Calculated properties

Compound & Space group & Theory & Result \\
\hline
corundum-type Mg4Ta2O9 & P-3c1 & derived from HSE06, and from the study of doping limits (r2SCAN, against HSE06's band edges) & Fermi energy range ΔE$_{F}$ between the two doping limits 3.83 eV \\
intermetallic La$_{2}$Pt$_{3}$AuAl$_{4}$ & P-4m2 & r²SCAN & absorption cross section per unit volume of a small sphere in water from 400 to 700 nm 27 μm²/μm³; absorption cross section per unit volume of a small sphere in water from 700 to 1350 nm 5.1 μm²/μm³ \\
KAuPSe$_{2}$S & C2/m & r2SCAN+rVV10 & energy above hull (E$_{hull}$) 3 meV per atom; cohesive energy E$_{c}$ 3.39 eV per atom; ρ 4.89 g/cm³; spin-orbit-corrected formation energy per atom -0.583 eV per atom \\
NbAg2Zn3 & P4/mmm & r²SCAN & compression modulus 120 GPa \\
ordered Ga$_{0.2}$Al$_{0.8}$P & R3m & r2SCAN+rVV10 & modulus of rigidity (G) 51 GPa; elastic modulus 129 GPa \\
cubic Laves phase ScNi$_{2}$(111)/trigonal Sc$_{2}$C(0001) interface & - & r2SCAN+rVV10 & interface separation energy 3.65 J m⁻²; minimum interfacial distance 2.47 Å; work function difference (ScNi$_{2}$ minus Sc$_{2}$C) 0.50 eV \\
intermetallic LaCuAl$_{3}$ & I4mm & r²SCAN & maximum ρλ over the transport axes 23.6 ×10⁻¹⁶ Ω m² \\
VFe3Co & P21/m & r²SCAN & V$_{zz}$(V) -0.74 ×10²¹ V/m²; vanadium electric field gradient (EFG) asymmetry parameter 0.81; unsigned quadrupole coupling constant (QCC) of V 0.931 MHz; highest pure quadrupole resonance frequency of vanadium 0.185 MHz; V$_{zz}$(Co) 1.29 ×10²¹ V/m²; cobalt electric field gradient (EFG) asymmetry parameter 0.36 \\